Simulation summary

Compound	Space group	Method	Remark	Result
trigonal intermetallic Co3CuAl4	P3m1	HSE12	another spin order may be lower	total magnetic moment per formula unit 5.27 μB
monoclinic tantalum niobium sulfide (TaNbS8)	Cc	r2SCAN	-	total magnetic moment 0.00 μB per formula unit
Ni2Pt9Ag	P4/mmm	r2SCAN	-	total spin moment per formula unit 0.00 μB
tetragonal intermetallic MnAlPb	I4mm	r2SCAN	doubtful: it relaxed to a cell whose proportions differ from the given one's by over 8%; another spin order may be lower	magnetic moment 3.78 μB per formula unit
rhombohedral Cd3GaSbTe3	R3m	r2SCAN+rVV10	-	net magnetic moment per formula unit 0.00 μB
K2NiF4-type O4Sr2V	-	r2SCAN	other calculations of this phase find no net moment	total magnetic moment per formula unit 1.00 μB
tetragonal BaEuH2I2	P4mm	r2SCAN+rVV10	-	total magnetic moment per formula unit 0.00 μB
TlBr	P63/mmc	r2SCAN+rVV10	-	magnetic moment 0.00 μB per formula unit